formula; symmetry; case; method; remark; result
rhombohedral BaSbH; R3m; -; PBEsol; doubtful: the gap is so narrow that the bands may be inverted; mean electron mass 0.36 electron masses
monoclinic CuOF2; C2/m; -; r2SCAN+rVV10; -; elastic constant (C46) 2.5 GPa
rhombohedral ZnPtSr2; R3m; -; r2SCAN; -; "lattice constant a 4.415 Å; lattice constant c 23.63 Å; density 5.441 g/cm³; mean distance to the nearest neighbour 2.890 Å"
monoclinic NiSbP2O8; P2_1/m; -; r2SCAN+U; -; "elastic constant (C44) 38.9 GPa; elastic constant (C55) 45.0 GPa; elastic constant (C66) 39.5 GPa; elastic constant (C15) -7.4 GPa; elastic constant (C25) 15.7 GPa; elastic constant (C35) -1.3 GPa"
(211)-oriented L21 AlTaNi2 surface; -; without spin polarization; r2SCAN; -; surface energy 2.51 J/m²
trigonal Ga2NiSe4; P-3m1; -; r2SCAN+rVV10 and PBEsol+U; -; "strongest infrared line 206 cm-1; strongest infrared line's intensity 691 km/mol; total infrared intensity 928 km/mol; highest polar longitudinal frequency 312 cm-1"
orthorhombic Bi3PtBa2; Fmmm; -; r2SCAN+rVV10; -; "interband ε2 (3 eV) 8.7; interband ε2 (5 eV) 6.4"
rhombohedral SmOF; -; F interstitial; r2SCAN with HSE06 band edges; 4f levels left out; "transition level above valence band (+1/-1) 1.40 eV; transition level below conduction band (+1/-1) 4.84 eV"
monoclinic GaSr2SiP; P2_1/m; Ga on the Sr site, 2e site at (0.18, 0.25, 0.4), most favorable growth conditions for the defect; r2SCAN+rVV10 with HSE06 band edges; -; formation energy with Fermi level in mid gap 2.16 eV
tetragonal Al2Ga2Yb; I4/mmm; -; r2SCAN; -; states at the Fermi level 0.32 per eV per atom
tetragonal Np2O2IBr; P4mm; -; HSE06; -; calculated layer band gap 2.50 eV
triclinic CaC2O4·3H2O; P-1; -; HSE06; -; calculated band gap 5.44 eV
monoclinic C12H15ClO3; P2_1; -; r2SCAN+rVV10 shifted to the HSE06 gap; -; "refractive index at 589 nm (at 6° from c) 1.66; refractive index at 589 nm (nearly perpendicular to the bc plane) 1.68; refractive index at 589 nm (along b) 1.71"
monoclinic Na2Ru(NO)(NO2)4(OH)·2H2O; C2/m; -; r2SCAN; -; volume 11.6 Å³ per atom
Ga2O3; Pbcn; Zn on Ga's site, in the growth that favours it most; r2SCAN with HSE06 band edges; -; formation energy with Fermi level in mid gap 1.83 eV
tetragonal ZnSb2; I4_122; -; HSE06; -; lowest optical phonon at the zone centre (negative if imaginary) 48.14 cm⁻¹
Ta2Fe7; Fmmm; -; r2SCAN; -; site moments (Ta) -0.53 μB
orthorhombic GeTe; Pmmn; -; r2SCAN+rVV10; -; mean electron mass 0.08 electron masses
Ti (0001)/TaAs (001) interface; -; -; r2SCAN+rVV10; -; shortest distance across 2.63 Å
orthorhombic Zr2CN; Pmmn; -; PET-MAD-S 1.6 (machine-learned potential); -; energy of formation -1.58 eV per atom
hexagonal NbNi2Sb; P6_3/mmc; -; r2SCAN; -; "unscreened plasma energy of free electrons 1.94 eV; least unscreened plasma energy over polarisations 1.62 eV; lowest plasmon 15.67 eV; sunlight absorbed by an opaque piece 47 %; daylight through a 10 nm film 17 %; width of hyperbolic range 0.00 eV"
α-NaFeO2-type HfSrN2; -; N interstitial; r2SCAN with HSE06 band edges; further charges may be stable; "unpaired electrons (charge +3) 0.00; unpaired electrons (charge +2) 1; unpaired electrons (charge +1) 2; unpaired electrons (charge -1) 0.00"
glassy Zn31.5Sn9.8In3.1O55.7; -; -; r2SCAN; a learned potential made the glass; static dielectric constant 13.395
tetragonal Sn2MnO6; P4_2/mnm; -; r2SCAN+U shifted to the HSE06 gap; -; "calculated onset above band gap 0.94 eV; onset of direct absorption at 10 per μm 3.84 eV; direct absorption at 589 nm 0.00 per μm; efficiency of an ideal solar cell 0.5 μm thick by direct absorption 1.7 %"
monoclinic TiPtSr2O6; P2_1/c; -; r2SCAN; -; "rms displacement at 298 K (Ti, a) 0.067 Å; rms displacement at 298 K (Ti, b) 0.061 Å; rms displacement at 298 K (Ti, c) 0.062 Å; rms displacement at 298 K (O, a) 0.090 Å; rms displacement at 298 K (O, b) 0.091 Å; rms displacement at 298 K (O, c) 0.087 Å"
tetragonal PbRb2F2Cl2; I4/mmm; -; PBEsol; -; calculated smallest direct gap 3.232 eV
tetragonal PbClBr; P4/nmm; -; HSE06; -; calculated band gap 3.71 eV
AgPd2AuF8; P-1; -; r2SCAN+rVV10; -; "Neel temperature 60 K; mean field temperature 84 K; Curie Weiss temperature 6.1 K; magnon bandwidth 69 meV; fastest magnon speed 25 km/s; slowest magnon speed 5.2 km/s"
HgPb3Se3Te; R3m; -; PBEsol; without LO-TO splitting; top optical phonon 166 cm⁻¹
junction between InP and In0.1875Al0.75Ga0.0625As, coherently strained to (001)-oriented InP; -; -; HSE06 with spin–orbit coupling; -; "electron barrier from the first layer into the second 0.482 eV; hole barrier from the first layer into the second -0.151 eV; calculated first layer's gap 1.384 eV; calculated second layer's gap 1.716 eV"
SiO2 (100) (P4_12_12)/CdTe (100) interface; -; -; r2SCAN+rVV10; -; shortest distance across 2.14 Å
orthorhombic Ni2ZrCoSi4; Pmm2; -; PET-OMat-S (machine-learned potential); "doubtful: it relaxed to a cell whose proportions differ from the given one's by over 8%; without LO-TO splitting"; top optical phonon 398 cm⁻¹